DFT-LDA run on BaSr3C8 (C2, monoclinic) (remark: doubtful: the cell isn't fully relaxed) finished: electron effective mass = 0.49 electron masses
r2SCAN+U run on Ca2CrSbO6 (P21/m, monoclinic) finished: electron effective mass = 1.10 electron masses
r2SCAN meta-GGA run on PmAsO4 (I41/amd, tetragonal) finished: electron effective mass = 0.48 electron masses
DFT (PBEsol) run on K2MnF2Cl4 (I4/mmm) finished: electron effective mass = 1.03 electron masses
r2SCAN+rVV10 run on Ca2HgAs2 (Cmc21, orthorhombic) finished: electron effective mass = 0.15 electron masses
DFT (PBEsol) run on CdZn3SeTe3 (Pmm2, orthorhombic) finished: electron effective mass = 0.08 electron masses
r2SCAN+rVV10 run on RbAg2Zn2Br7 (R32) finished: electron effective mass = 0.39 electron masses
r2SCAN meta-GGA run on ilmenite-type ZnSiO3 (R-3) finished: electron effective mass = 0.37 electron masses
HSE06 hybrid DFT run on Zn2SeS (P-4m2, tetragonal), 4/4 superlattice finished: electron effective mass = 0.16 electron masses
DFT (PBEsol) run on Sc5CuS8 (F-43m) finished: electron effective mass = 0.57 electron masses
r2SCAN meta-GGA run on Al5P3As2 (I-4m2, tetragonal) (remark: doubtful) finished: electron effective mass = 0.37 electron masses
r2SCAN+rVV10 run on Cs2AgRuCl6 (P-3m1, trigonal) finished: electron effective mass = 2.30 electron masses
DFT (PBEsol) run on MgZn7O8 (Cm), -0.8% biaxial strain in the (100) plane finished: electron effective mass = 0.17 electron masses
r2SCAN+rVV10 run on C15H12BrNO2S (P-1, triclinic) finished: electron effective mass = 7.60 electron masses
DFT-LDA run on C2H10BN (P21/c) finished: electron effective mass = 1.52 electron masses
r2SCAN+rVV10 run on C10H16 (P-421c) finished: electron effective mass = 0.56 electron masses
r2SCAN+rVV10 run on Cs2Cd2Po2S (C2/m, monoclinic) finished: electron effective mass = 0.19 electron masses
r2SCAN+rVV10 run on Cs2Na2P2S6 (C2/m, monoclinic) finished: electron effective mass = 0.71 electron masses
DFT (PBEsol) run on KCaHgSb (P-43m, cubic) (remark: doubtful) finished: electron effective mass = 0.38 electron masses
r2SCAN meta-GGA run on Mg2InUS6 (R3, rhombohedral) finished: electron effective mass = 1.60 electron masses
r2SCAN+rVV10 run on Pb2SeS (R-3m, rhombohedral) finished: electron effective mass = 0.18 electron masses
r2SCAN+U run on CoMn2TiO6 (R3, rhombohedral) finished: electron effective mass = 4.30 electron masses
r2SCAN meta-GGA run on KLiSiP2 (C2/m, monoclinic) finished: electron effective mass = 0.32 electron masses
HSE06 hybrid DFT run on GeSi3C3Sn (Cm, monoclinic) finished: electron effective mass = 0.22 electron masses